Simulation summary

[r2SCAN] Bi₂ZnB₂O₇ (Pba2, no. 32): magnetic moment = 0.00 μB/formula unit
[PBE+U] FeAlTiO₅ (Cmc2₁, no. 36) (remark: other calculations of this phase find no net moment): magnetic moment = 5.00 μB/formula unit
[r2SCAN] NbSbO₄ (Cc, no. 9): magnetic moment = 0.00 μB/formula unit
[r2SCAN] Ca₃Bi₂Al₂O₃ (R32, no. 155): magnetic moment = 0.00 μB/formula unit